YUAsO in P4/nmm was studied in DFT-r2SCAN, where its volume of the unit cell (Z = 2) equals 162.3 Å³. Within DFT-r2SCAN, monoclinic Ag6 Ga5 Zn1 in C2/m, #12 is found to have a cell volume of 403.7 Å³, a number of atoms in the cell of 24 and a volume per atom of 16.82 Å³. BeZn2STe2 in Imm2 was studied in PET-MAD-S 1.6 (machine-learned potential), where its unit-cell volume (Z = 2) equals 280.3 Å³. tetragonal Ag1 As1 Ba4 Se2 in P4/mmm, #123 was studied in r2SCAN+rVV10, where its cell volume (Z = 1) equals 294.7 Å³. orthorhombic N1 O2 Sr1 Ta1 in Pmc2_1, #26 was studied in TPSS, where its volume of the conventional unit cell (10 atoms) equals 134.1 Å³. monoclinic Ag4 Cr3 Fe2 Li3 O16 in Cm, #8 was studied in r2SCAN+U, where its unit cell volume (Z = 2) equals 647.9 Å³. Within DFT-r2SCAN, hexagonal N1 Nb2 Si3 Zr3 in P6_3/mcm, #193 is found to have a volume of the unit cell (Z = 2) of 284.9 Å³ and a volume per atom of 15.83 Å³. monoclinic C2 Ta1 Zr2 in C2/c, #15 was studied in DFT-PBEsol, where its conventional cell volume equals 288.6 Å³ and its number of formula units Z equals 4. chalcopyrite LiInTe2 in I-42d was studied in DFT-PBEsol, where its volume of the conventional unit cell (Z = 4) equals 518.8 Å³. Within PET-OMat-S (machine-learned potential), Li6VBr4Cl4 in I4/mmm is found to have a cell volume (Z = 2) of 613.8 Å³. triclinic Ba4 Br4 Ge1 in P-1, #2 was studied in DFT-HSE06, where its cell volume (Z = 1) equals 399.5 Å³. Within r2SCAN+SOC, hexagonal palladium monotelluride is found to have a unit cell volume of 87.05 Å³ and a number of atoms in the cell of 4. In7P in P-6m2 was studied in DFT-PBEsol, where its cell volume (8 atoms) equals 191.9 Å³ and its volume per atom equals 23.99 Å³. trigonal Mn1 Mo2 O7 in P312, #149 was studied in DFT-r2SCAN, where its conventional cell volume (10 atoms) equals 185.1 Å³. trigonal Co2 Fe1 Ir6 in P-31m, #162 was studied in optB86b-vdW (remark: not the ground state), where its unit cell volume (9 atoms) equals 120.2 Å³. Within PET-MAD-S 1.6 (machine-learned potential), monoclinic C1 Sn1 Ti2 in C2/m, #12 is found to have a volume of the conventional unit cell (8 atoms) of 120.8 Å³. Within DFT-PBE, rhombohedral Li2 Mg1 O6 Si2 in R-3, #148 is found to have a volume of the conventional unit cell (hexagonal axes, 33 atoms) of 347.2 Å³. Within rigid-ion Morse (force field), Sn3SiO8 in Cmmm is found to have a unit cell volume (24 atoms) of 263.7 Å³. Ta2PtTe7 in C2/m was studied in r2SCAN+rVV10, where its unit cell volume equals 1109 Å³ and its number of atoms in the cell equals 40. Within HISS, ScZrRhCu in F-43m is found to have a unit-cell volume (16 atoms) of 275.4 Å³ and a volume per atom of 17.21 Å³. PtTeO in P4/mmm was studied in DFT-PBEsol, where its unit cell volume equals 50.99 Å³ and its number of atoms in the cell equals 3. Within DFT-r2SCAN, tetragonal Cd1 O4 Sc2 in I-4, #82 is found to have a unit cell volume (14 atoms) of 238.8 Å³. Within DFT-PBEsol, tetragonal Ru3 Ta1 Ti2 in P4/mmm, #123 is found to have a volume of the conventional unit cell (Z = 1) of 87.35 Å³. Within BEEF-vdW, MoW2Mn6Si3 in C2/m is found to have a volume of the conventional unit cell of 292.8 Å³, a number of atoms in the cell of 24 and a volume per atom of 12.20 Å³. Within DFT (LDA), trigonal Cl1 I1 Pb1 in P3m1, #156 is found to have a cell volume (Z = 1) of 100.9 Å³ and a volume per atom of 33.64 Å³. NiCuZn2Se4 in I-42m was studied in DFT (LDA), where its conventional cell volume equals 319.9 Å³, its number of formula units Z equals 2 and its volume per atom equals 19.99 Å³. GeSi5 in Imm2 was studied in PET-OMAD-S (machine-learned potential), where its conventional cell volume equals 244.9 Å³ and its number of atoms in the cell equals 12. hexagonal Cu1 La3 S7 Si1 in P6_3, #173 was studied in DFT-HSE06, where its unit-cell volume equals 539.7 Å³ and its number of formula units Z equals 2. Within vdW-DF3-opt1, RhNiP in P4/nmm is found to have a volume of the unit cell of 71.19 Å³, a number of atoms in the cell of 6 and a volume per atom of 11.86 Å³. Within N12, orthorhombic N1 Sn1 Zr3 in Cmcm, #63 is found to have a unit cell volume of 356.5 Å³ and a number of formula units Z of 4. Within rev-vdW-DF2, trigonal S3 Se2 Sn3 Te1 in P3m1, #156 is found to have a cell volume (Z = 1) of 229.6 Å³. Within SevenNet-l3i5 (machine-learned potential), orthorhombic Cu2 Ge3 Rh1 Sc3 in Amm2, #38 is found to have a cell volume V (18 atoms) of 298.3 Å³.